| crystal | symmetry | theory | electron effective mass for density of states calculations [m_e] | hole density-of-states effective mass [m_e] |
|---|---|---|---|---|
| platinum disulphide (PtS2) | Fd-3m | r2SCAN+rVV10, without spin-orbit coupling, at 300 K | 2.28 | 12.76 |
| GaS2 | P-1 | r2SCAN+rVV10, without spin-orbit coupling, at 300 K | 0.58 | 5.05 |
| HgAg2GeSeS3 | Cm | r2SCAN, without spin-orbit coupling, at 300 K | 0.11 | 2.29 |